Calculated properties

crystal & symmetry & theory & remark & result \\
\hline
LaCuMgSe$_{3}$ & P2$_{1}$/m & r2SCAN + SOC & The undoped crystal's own electrons and holes change the coefficient by 10 μV/K or more up to 10¹⁸ per cm³ at 900 K, and the second set's often at heavier doping and lower temperature too. Those values hang on the gap, and on giving electrons and holes the same relaxation time. r2SCAN usually makes a gap too narrow. HSE06 gives these bands a gap of 1.49 eV & thermoelectric power of the undoped crystal at 600 K -374 μV K⁻¹; thermoelectric power of the undoped crystal at 900 K -286 μV K⁻¹ \\
InSbTe$_{2}$ & R3m & r2SCAN + SOC & The undoped crystal's own electrons and holes change the coefficient by 10 μV/K or more up to 10²⁰ per cm³ at 300 K, up to 10²⁰ at 600 K and up to 10²⁰ at 900 K, and the second set's often at heavier doping and lower temperature too. Those values hang on the overlap, and on giving electrons and holes the same relaxation time. r2SCAN can close a real gap. HSE06 gives these bands no gap & intrinsic Seebeck coefficient along the a axis at 300 K 31 μV K⁻¹; intrinsic Seebeck coefficient along the a axis at 600 K 39 μV K⁻¹; intrinsic Seebeck coefficient along the a axis at 900 K 27 μV K⁻¹; thermoelectric power of the undoped crystal parallel to the c axis at 300 K -12 μV K⁻¹; thermoelectric power of the undoped crystal parallel to the c axis at 600 K -27 μV K⁻¹; thermoelectric power of the undoped crystal parallel to the c axis at 900 K -41 μV K⁻¹ \\
Ba$_{3}$Rh(CN)$_{3}$ & P6$_{3}$/m & r2SCAN + SOC & The undoped crystal's own electrons and holes change the coefficient by 10 μV/K or more up to 10¹⁹ per cm³ at 600 K and up to 10²⁰ at 900 K, and the second set's often at heavier doping and lower temperature too. Those values, of which some even have their sign reversed, hang on the gap, and on giving electrons and holes the same relaxation time. r2SCAN usually makes a gap too narrow. HSE06 gives these bands a gap of 0.97 eV & intrinsic Seebeck coefficient along the a axis at 300 K -646 μV K⁻¹; intrinsic Seebeck coefficient along the a axis at 600 K -388 μV K⁻¹; intrinsic Seebeck coefficient along the a axis at 900 K -301 μV K⁻¹; thermoelectric power of the undoped crystal parallel to the c axis at 300 K 380 μV K⁻¹; thermoelectric power of the undoped crystal parallel to the c axis at 600 K 256 μV K⁻¹; thermoelectric power of the undoped crystal parallel to the c axis at 900 K 193 μV K⁻¹ \\
Ba2Sb2O2Se3 & C2/m & r2SCAN + SOC & The undoped crystal's own electrons and holes change the coefficient by 10 μV/K or more up to 10¹⁸ per cm³ at 900 K, and the second set's often at heavier doping and lower temperature too. Those values hang on the gap, and on giving electrons and holes the same relaxation time. r2SCAN usually makes a gap too narrow. HSE06 gives these bands a gap of 1.39 eV & thermoelectric power of the undoped crystal at 600 K -63 μV K⁻¹ \\
K2Ag4S3 & C2/m & HSE06 + SOC & - & intrinsic Seebeck coefficient along the direction of highest electrical conductivity at 600 K 311 μV K⁻¹; intrinsic Seebeck coefficient along the direction of highest electrical conductivity at 900 K 264 μV K⁻¹; zero-doping Seebeck coefficient at 600 K in the second most conductive principal direction -474 μV K⁻¹; zero-doping Seebeck coefficient at 900 K in the second most conductive principal direction -357 μV K⁻¹; intrinsic Seebeck coefficient along the least conductive principal axis at 600 K -721 μV K⁻¹; intrinsic Seebeck coefficient along the least conductive principal axis at 900 K -533 μV K⁻¹ \\
GeSi$_{2}$As$_{3}$ & C2/m & r2SCAN + SOC & The undoped crystal's own electrons and holes change the coefficient by 10 μV/K or more up to 10¹⁸ per cm³ at 900 K, and the second set's often at heavier doping and lower temperature too. Those values hang on the gap, and on giving electrons and holes the same relaxation time. r2SCAN usually makes a gap too narrow. HSE06 gives these bands a gap of 1.24 eV & intrinsic Seebeck coefficient along the direction of highest electrical conductivity at 600 K 15 μV K⁻¹; intrinsic Seebeck coefficient along the direction of highest electrical conductivity at 900 K 93 μV K⁻¹; zero-doping Seebeck coefficient at 600 K in the second most conductive principal direction -210 μV K⁻¹; zero-doping Seebeck coefficient at 900 K in the second most conductive principal direction -153 μV K⁻¹; intrinsic Seebeck coefficient along the least conductive principal axis at 600 K -322 μV K⁻¹; intrinsic Seebeck coefficient along the least conductive principal axis at 900 K -348 μV K⁻¹ \\
tetradymite-type Sb2Te2Se & R-3m & r2SCAN + SOC & The undoped crystal's own electrons and holes change the coefficient by 10 μV/K or more up to 10¹⁸ per cm³ at 300 K, up to 10¹⁹ at 600 K and up to 10²⁰ at 900 K, and the second set's often at heavier doping and lower temperature too. Those values hang on the gap, and on giving electrons and holes the same relaxation time. r2SCAN usually makes a gap too narrow. HSE06 gives these bands a gap of 0.03 eV & intrinsic Seebeck coefficient along the a axis at 300 K -66 μV K⁻¹; thermoelectric power of the undoped crystal parallel to the c axis at 300 K 152 μV K⁻¹; thermoelectric power of the undoped crystal parallel to the c axis at 600 K 228 μV K⁻¹; thermoelectric power of the undoped crystal parallel to the c axis at 900 K 220 μV K⁻¹ \\
BaCu$_{2}$SiS$_{4}$ & I222 & r2SCAN + SOC & - & thermoelectric power of the undoped crystal at 900 K -194 μV K⁻¹ \\